r2SCAN meta-GGA gives Mg2InSn3 in P4/mmm, No. 123 an electrons per atom (filled shells, In 5s) of 1.5, a band centre from the Fermi level (filled shells, In 5s) of -4.16 eV, an electrons per atom (filled shells, In 5p) of 1.5, a band centre from the Fermi level (filled shells, In 5p) of -3.96 eV, an electrons per atom (filled shells, Sn 5s) of 1.7 and a band centre from the Fermi level (filled shells, Sn 5s) of -6.94 eV.

r2SCAN meta-GGA predicts that Mg2Te2O7 in Cm, No. 8 has an electrons per atom (filled shells, Te 5s) of 1.0, a band centre from the valence band top (filled shells, Te 5s) of -8.33 eV, an electrons per atom (filled shells, Te 5p) of 1.6, a band centre from the valence band top (filled shells, Te 5p) of -4.38 eV, an electrons per atom (filled shells, O 2p) of 5.1 and a band centre from the valence band top (filled shells, O 2p) of -2.26 eV.

r²SCAN+rVV10 gives K3La2ScSe6 in C2/m, No. 12 an electrons per atom (filled shells, Se 4p) of 4.9 and a band centre from the valence band top (filled shells, Se 4p) of -1.30 eV.

r2SCAN meta-GGA predicts that CaMnB4 in Cmmm has an electrons per atom (filled shells, Mn 3d) of 5.6, a band centre from the Fermi level (filled shells, Mn 3d) of -3.07 eV, an electrons per atom (filled shells, B 2p) of 2.7 and a band centre from the Fermi level (filled shells, B 2p) of -4.25 eV.

r2SCAN meta-GGA gives calcium ferrite-type CaAl2O4 in Pnma an electrons per atom (filled shells, Al 3p) of 0.7, a band centre from the valence band top (filled shells, Al 3p) of -3.52 eV, an electrons per atom (filled shells, O 2p) of 5.2 and a band centre from the valence band top (filled shells, O 2p) of -2.33 eV.

r²SCAN+U predicts that ZnNiSnO(PO4)2 in Pnma, No. 62 has an electrons per atom (filled shells, Zn 3d) of 10, a band centre from the valence band top (filled shells, Zn 3d) of -5.17 eV, an electrons per atom (filled shells, Ni 3d) of 8.2, a band centre from the valence band top (filled shells, Ni 3d) of -2.43 eV, an electrons per atom (filled shells, Sn 5s) of 0.6 and a band centre from the valence band top (filled shells, Sn 5s) of -8.11 eV.

r2SCAN meta-GGA predicts that SrGa2AlGe in Imm2, No. 44 has an electrons per atom (filled shells, Ge 4s) of 1.3, a band centre from the Fermi level (filled shells, Ge 4s) of -9.14 eV, an electrons per atom (filled shells, Ge 4p) of 3.1 and a band centre from the Fermi level (filled shells, Ge 4p) of -3.67 eV.

r²SCAN+U gives Ce3PuO7 in Cmcm, No. 63 an electrons per atom (filled shells, Pu 5f) of 4.8, a band centre from the Fermi level (filled shells, Pu 5f) of -2.32 eV, an electrons per atom (filled shells, O 2p) of 4.7 and a band centre from the Fermi level (filled shells, O 2p) of -3.87 eV.

r2SCAN meta-GGA gives HfCuIn in Cmcm, No. 63 an electrons per atom (filled shells, In 5p) of 2.5 and a band centre from the Fermi level (filled shells, In 5p) of -3.45 eV.

r²SCAN+rVV10 gives SrPtH2Cl8 in P-1, No. 2 an electrons per atom (filled shells, Pt 5d) of 8.0, a band centre from the valence band top (filled shells, Pt 5d) of -3.57 eV, an electrons per atom (filled shells, H 1s) of 0.5, a band centre from the valence band top (filled shells, H 1s) of -5.65 eV, an electrons per atom (filled shells, Cl 3p) of 5.4 and a band centre from the valence band top (filled shells, Cl 3p) of -2.16 eV.

r2SCAN meta-GGA predicts that Mn3Ru4Ga in Pmmm, No. 47 has an electrons per atom (filled shells, Mn 3d) of 5.5, a band centre from the Fermi level (filled shells, Mn 3d) of -2.89 eV, an electrons per atom (filled shells, Ru 4d) of 7.4, a band centre from the Fermi level (filled shells, Ru 4d) of -2.57 eV, an electrons per atom (filled shells, Ga 4s) of 1.1 and a band centre from the Fermi level (filled shells, Ga 4s) of -7.37 eV.

r2SCAN meta-GGA gives In3Ga3Sn in R-3, No. 148 an electrons per atom (filled shells, Ga 4p) of 1.8, a band centre from the Fermi level (filled shells, Ga 4p) of -3.76 eV, an electrons per atom (filled shells, Sn 5s) of 1.4, a band centre from the Fermi level (filled shells, Sn 5s) of -6.68 eV, an electrons per atom (filled shells, Sn 5p) of 2.3 and a band centre from the Fermi level (filled shells, Sn 5p) of -3.04 eV.

r²SCAN+rVV10 gives Ba4GeI4 in C2/m an electrons per atom (filled shells, Ba 5p) of 6.0, a band centre from the valence band top (filled shells, Ba 5p) of -14.13 eV, an electrons per atom (filled shells, Ge 4s) of 1.7, a band centre from the valence band top (filled shells, Ge 4s) of -6.60 eV, an electrons per atom (filled shells, Ge 4p) of 4.5 and a band centre from the valence band top (filled shells, Ge 4p) of -0.38 eV.

r²SCAN+rVV10 predicts that C3H4BrN3O3Pb in Pna21 has an electrons per atom (filled shells, O 2p) of 4.8, a band centre from the valence band top (filled shells, O 2p) of -3.60 eV, an electrons per atom (filled shells, N 2p) of 3.4, a band centre from the valence band top (filled shells, N 2p) of -5.19 eV, an electrons per atom (filled shells, H 1s) of 0.5 and a band centre from the valence band top (filled shells, H 1s) of -7.48 eV.

r2SCAN meta-GGA predicts that Sr2Pd5Ga3 in Ibam has an electrons per atom (filled shells, Pd 4d) of 9.4, a band centre from the Fermi level (filled shells, Pd 4d) of -3.17 eV, an electrons per atom (filled shells, Ga 4s) of 1.4, a band centre from the Fermi level (filled shells, Ga 4s) of -6.53 eV, an electrons per atom (filled shells, Ga 4p) of 2.2 and a band centre from the Fermi level (filled shells, Ga 4p) of -2.91 eV.

r2SCAN meta-GGA gives La2Ni16Ga in R3m, No. 160 an electrons per atom (filled shells, Ga 4s) of 1.3, a band centre from the Fermi level (filled shells, Ga 4s) of -7.65 eV, an electrons per atom (filled shells, Ga 4p) of 2.5 and a band centre from the Fermi level (filled shells, Ga 4p) of -4.52 eV.

r2SCAN meta-GGA predicts that Ca2AgIn8 in P4/mmm, No. 123 has an electrons per atom (filled shells, Ag 4d) of 9.7, a band centre from the Fermi level (filled shells, Ag 4d) of -5.70 eV, an electrons per atom (filled shells, In 5s) of 1.3, a band centre from the Fermi level (filled shells, In 5s) of -5.24 eV, an electrons per atom (filled shells, In 5p) of 2.1 and a band centre from the Fermi level (filled shells, In 5p) of -2.91 eV.

r2SCAN meta-GGA gives Ca2Zn5Al3 in Ibam, No. 72 an electrons per atom (filled shells, Zn 3d) of 10, a band centre from the Fermi level (filled shells, Zn 3d) of -7.51 eV, an electrons per atom (filled shells, Al 3p) of 3.3 and a band centre from the Fermi level (filled shells, Al 3p) of -2.52 eV.

r²SCAN+rVV10 gives KH2SI in Pmma, No. 51 an electrons per atom (filled shells, K 3p) of 6.0, a band centre from the valence band top (filled shells, K 3p) of -12.33 eV, an electrons per atom (filled shells, H 1s) of 0.6, a band centre from the valence band top (filled shells, H 1s) of -5.04 eV, an electrons per atom (filled shells, S 3p) of 4.5 and an electrons per atom (filled shells, I 5p) of 5.7.

r2SCAN meta-GGA gives AgCu2MnS4 in I-42m an electrons per atom (filled shells, S 3p) of 4.8 and a band centre from the Fermi level (filled shells, S 3p) of -3.49 eV.

r2SCAN meta-GGA gives La4Al2S in C2/m, No. 12 an electrons per atom (filled shells, S 3p) of 4.4 and a band centre from the Fermi level (filled shells, S 3p) of -4.37 eV.

r2SCAN meta-GGA predicts that Pd4CuAgAu2 in P4/mmm, No. 123 has an electrons per atom (filled shells, Pd 4d) of 9.4, a band centre from the Fermi level (filled shells, Pd 4d) of -2.14 eV, an electrons per atom (filled shells, Cu 3d) of 9.8, a band centre from the Fermi level (filled shells, Cu 3d) of -1.99 eV, an electrons per atom (filled shells, Ag 4d) of 9.8 and a band centre from the Fermi level (filled shells, Ag 4d) of -4.30 eV.

r²SCAN+rVV10 predicts that BiSn3Te6 in P21/m has an electrons per atom (filled shells, Te 5s) of 1.8, a band centre from the Fermi level (filled shells, Te 5s) of -11.06 eV, an electrons per atom (filled shells, Te 5p) of 4.3 and a band centre from the Fermi level (filled shells, Te 5p) of -2.50 eV.

r2SCAN meta-GGA gives Ba2AuGe3 in P-6m2, No. 187 an electrons per atom (filled shells, Ge 4p) of 3.3 and a band centre from the Fermi level (filled shells, Ge 4p) of -2.43 eV.

r2SCAN meta-GGA gives ThCr2Ge2 in I4/mmm, No. 139 an electrons per atom (filled shells, Th 6d) of 2.8, a band centre from the Fermi level (filled shells, Th 6d) of -2.91 eV, an electrons per atom (filled shells, Th 5f) of 0.5, a band centre from the Fermi level (filled shells, Th 5f) of -1.90 eV, an electrons per atom (filled shells, Cr 3d) of 5.0 and a band centre from the Fermi level (filled shells, Cr 3d) of -2.29 eV.

r²SCAN+rVV10 predicts that Fr2LiAmI6 in Fm-3m, No. 225 has an electrons per atom (filled shells, Am 6d) of 2.1, an electrons per atom (filled shells, Am 5f) of 6.4, a band centre from the valence band top (filled shells, Am 5f) of -0.92 eV, an electrons per atom (filled shells, I 5p) of 5.4 and a band centre from the valence band top (filled shells, I 5p) of -1.60 eV.

r2SCAN meta-GGA gives Ba2Au2Al6Ge3 in I4mm, No. 107 an electrons per atom (filled shells, Ge 4s) of 1.4, a band centre from the Fermi level (filled shells, Ge 4s) of -8.39 eV, an electrons per atom (filled shells, Ge 4p) of 3.4 and a band centre from the Fermi level (filled shells, Ge 4p) of -2.87 eV.

r2SCAN meta-GGA gives Ni3Pt4 in R3, No. 146 an electrons per atom (filled shells, Ni 3d) of 8.7, a band centre from the Fermi level (filled shells, Ni 3d) of -2.18 eV, an electrons per atom (filled shells, Pt 5d) of 9.0 and a band centre from the Fermi level (filled shells, Pt 5d) of -3.71 eV.

r²SCAN+U gives Sr3Fe2TiO9 in P-3m1 an electrons per atom (filled shells, Fe 3d) of 5.6, a band centre from the Fermi level (filled shells, Fe 3d) of -5.85 eV, an electrons per atom (filled shells, Ti 3d) of 2.0, a band centre from the Fermi level (filled shells, Ti 3d) of -3.40 eV, an electrons per atom (filled shells, O 2p) of 5.1 and a band centre from the Fermi level (filled shells, O 2p) of -2.42 eV.

r2SCAN meta-GGA gives V3Mn2Ru in P4/mmm, No. 123 an electrons per atom (filled shells, V 3d) of 3.9, a band centre from the Fermi level (filled shells, V 3d) of -2.26 eV, an electrons per atom (filled shells, Mn 3d) of 5.8, a band centre from the Fermi level (filled shells, Mn 3d) of -2.69 eV, an electrons per atom (filled shells, Ru 4d) of 7.3 and a band centre from the Fermi level (filled shells, Ru 4d) of -3.43 eV.

r²SCAN+rVV10 predicts that Sc5Sb4Te in I4/m, No. 87 has an electrons per atom (filled shells, Te 5s) of 1.7, a band centre from the Fermi level (filled shells, Te 5s) of -12.60 eV, an electrons per atom (filled shells, Te 5p) of 4.6 and a band centre from the Fermi level (filled shells, Te 5p) of -4.20 eV.

r2SCAN meta-GGA predicts that MgPd5Al in P4/mmm, No. 123 has an electrons per atom (filled shells, Pd 4d) of 9.5, a band centre from the Fermi level (filled shells, Pd 4d) of -2.53 eV, an electrons per atom (filled shells, Al 3p) of 1.9 and a band centre from the Fermi level (filled shells, Al 3p) of -3.33 eV.